Calculated properties

When Ba4CuN3 [P21/c] is calculated with DFT (r2SCAN), the total magnetic moment per formula unit is 0.00 Bohr magnetons.
We ran DFT (PBE) on Gd3MnCl [P3m1] and found that its total magnetic moment per formula unit is 14.87 Bohr magnetons.
We ran DFT (r2SCAN) on Cr23C6 [Fm-3m] and found that its total magnetic moment per formula unit is 1.70 Bohr magnetons.
We ran PW91 on FeIrNi2 [Pmm2] (remark: another spin order may be lower) and found that its total magnetic moment per formula unit is 4.00 Bohr magnetons.
When monazite-type BiPO4 [P21/c] is calculated with DFT (PBEsol), the total magnetic moment per formula unit is 0.00 Bohr magnetons.
We ran DFT (r2SCAN) on Zr3Al2 [P42/mnm] (remark: the magnetic order is undecided) and found that its total magnetic moment per formula unit is 0.27 Bohr magnetons.
When Mn3Pd12Sb [P4/mmm] is calculated with DFT (r2SCAN), the total magnetic moment per formula unit is 14.80 Bohr magnetons.
When ZrNbNi6 [P-6m2] is calculated with DFT (r2SCAN), the total magnetic moment per formula unit is 0.00 Bohr magnetons.